DFT results

compound; symmetry; system; method; remark; result
AcInSn2Br8; P-1; -; r2SCAN+rVV10; -; "mean Bader atomic volume of indium 31.8 Å3; mean Bader atomic volume of actinium 26.0 Å3; mean Bader atomic volume of tin 26.1 Å3; mean Bader atomic volume of bromine 40.7 Å3"
SnS2; -; sheet, +3% biaxial strain in its plane; r2SCAN; -; ionization potential (IP) 7.31 eV
YSc3Se6; P21/m; -; r2SCAN; -; "distance to the convex hull 38 meV/atom; E_coh per atom 5.13 eV per atom; density 4.87 g/cm3"
LaTiAsO; P4/nmm; -; r2SCAN; -; "ε″ (interband, 3 eV) 7.3; ε″ (interband, 5 eV) 6.0"
C22H28N6O8Zn; P-1; -; r2SCAN+rVV10; -; formation energy -0.36 eV per atom
Ca3PI3; I4132; -; r2SCAN+rVV10; -; electron effective mass m* 0.61 m_0
Ca5Ge3O11; P-1; V_Ca, 2i site, fractional coordinates 0.0, 0.03, 0.24, growth regime where this defect forms most readily; r2SCAN with HSE06 band edges; -; "defect formation energy at the valence band maximum (q = +1) 2.92 eV; defect formation energy at the valence band maximum (q = 0) 4.47 eV; defect formation energy at the valence band maximum (q = -1) 5.05 eV; defect formation energy at the valence band maximum (q = -2) 7.07 eV"
Sn2Ge4Te7; R-3m; In_Ge (site 2 of 2), 1-in-16 replacement; r2SCAN+rVV10; -; DOS within ~0.4 eV of E_F 0.397 states/eV per atom
GaAlSe3; C2/m; -; rev-vdW-DF2; -; theoretical band gap 1.49 eV
Al2WCN2; P3m1; -; r2SCAN; -; reflectance contrast between polarisations at 555 nm 16 points
BiSnSbO6; P-31c; Sb vacancy; HSE06; -; "(0/−) defect level above the top of the valence band 0.99 eV; (0/−) defect level below the bottom of the conduction band 2.45 eV; (−/2−) defect level above the top of the valence band 1.00 eV; (−/2−) defect level below the bottom of the conduction band 2.44 eV; (2−/3−) defect level above the top of the valence band 1.27 eV; (2−/3−) defect level below the bottom of the conduction band 2.17 eV"
Ni2Si(100)/GeAsSe(001); -; -; r2SCAN+rVV10; -; "d_min (film–substrate) 2.25 Å; potential step due to the interface dipole 0.02 eV"
DyFe4Ge2; P4_2/mnm; -; r2SCAN; -; average volume per atom 15.1 Å³/atom
SrInSn; P-6m2; -; r2SCAN; -; "real part of the relative permittivity at 633 nm 10; ε_2 at 633 nm 18"
AgCu7; Fm-3m; -; PET-OMat-S (machine-learned potential); -; lowest optical phonon frequency at Γ (imaginary shown as negative) 85.79 1/cm
Zr2IrPt; Amm2; -; r2SCAN; -; "mean Bader atomic volume of zirconium 13.2 Å3; mean Bader atomic volume of iridium 24.5 Å3; mean Bader atomic volume of platinum 24.1 Å3"
Ca2Cu7Ga3; P2/m; -; r2SCAN; -; "unscreened intraband plasma energy 6.17 eV; lowest principal unscreened plasma frequency 5.08 eV; energy of the lowest plasmon mode 12.86 eV; −ε_1/ε_2 at 633 nm 1.5; percentage of solar radiation absorbed by an opaque slab 26 %; visible light transmittance of a 10 nm film 44 %"
VInSbF6; P3; +1% biaxial strain in the (0001) plane; PBEsol+U+SOC; -; magnetization M 0.33 Bohr magnetons per atom
Fe2Pd8Te; C2/m; -; r2SCAN; -; "mean Bader atomic volume of iron 10.6 Å3; mean Bader atomic volume of palladium 16.0 Å3; mean Bader atomic volume of tellurium 19.0 Å3"
hexagonal C(0001)/InGaN2(010) [wurtzite (10-10)] stack; -; -; r2SCAN+rVV10 with HSE06 band edges; this method failed a lab check: a barrier's change between two metals on one substrate; "Schottky barrier height for electrons 0.78 eV; Schottky barrier height for holes 0.81 eV"
SrGa2Ge2O8; P2_1/c; Li_Sr; r2SCAN with HSE06 band edges; -; "0–0 transition energy for electron capture starting from charge state 0 3.53 eV; relaxation energy for electron capture in charge state 0 1.22 eV; mean phonon energy ħω for electron capture at q = 0 61 meV; lower limit of the Huang-Rhys parameter for electron capture at q = 0 20.0; classical energy barrier to non-radiative electron capture by the defect in charge state 0 1.10 eV; peak photon energy emitted if electron capture by the 0 charge state is radiative 2.32 eV"
Mg5Sn3Ge2P10; I-4; -; r2SCAN; -; magnetization M 0.00 Bohr magnetons per atom
InAlP2; I-42d; P_i; HSE06; further charges may be stable; "(3+/+) defect level above the top of the valence band 0.11 eV; (3+/+) defect level below the bottom of the conduction band 2.25 eV; (+/0) defect level above the top of the valence band 1.21 eV; (+/0) defect level below the bottom of the conduction band 1.14 eV; (0/−) defect level above the top of the valence band 1.45 eV; (0/−) defect level below the bottom of the conduction band 0.91 eV"
Ba2BiGaO6; Fm-3m; -; r2SCAN; -; "Drude plasma frequency 0.70 eV; root-mean-square Fermi velocity 2.56 ×10⁵ m/s; ρ_0 × λ 421 ×10⁻¹⁶ Ω m²"
Cs2RbInP2; Ibam; V_P; r2SCAN+rVV10 with HSE06 band edges; -; "number of unpaired spins in charge state +2 1; number of unpaired spins in charge state +1 0.00; number of unpaired spins in charge state 0 1"
V3CrIr6; P21/m; -; r2SCAN; -; "mean Bader atomic volume of vanadium 8.9 Å3; mean Bader atomic volume of chromium 9.5 Å3; mean Bader atomic volume of iridium 16.8 Å3"
BaPtSnSi2; I4mm; -; optB86b-vdW; -; formation energy -0.64 eV per atom
CuTaO3; C2/m; -; r2SCAN; -; static relative permittivity 12.8
K4NpO2(SO4)2Cl; P2/c; -; r2SCAN+U; -; "distance to the convex hull 0.0 meV/atom; density 3.40 g/cm3"
Ba2YWO6; C2/m; -; r2SCAN+U; -; "effective electron mass at 7° to the ab-plane normal 0.52 m_0; m_e* at 7° from a 0.54 m_0"
InGeSbO6; P4_2nm; -; r2SCAN; -; "in-plane (ab) hole effective mass 1.6 m_0; effective mass of holes in the c direction 2.1 m_0"
wurtzite-stannite Cu2MgSiS4; -; -; r2SCAN; -; "square root of the a-axis mean-square displacement of Si at 298 K 0.085 Å; rms displacement u_rms of Si along [010] at T = 298 K 0.085 Å; u_rms of Si along c at 298 K 0.083 Å; square root of the a-axis mean-square displacement of S at 298 K 0.094 Å; rms displacement u_rms of S along [010] at T = 298 K 0.095 Å; u_rms of S along c at 298 K 0.092 Å"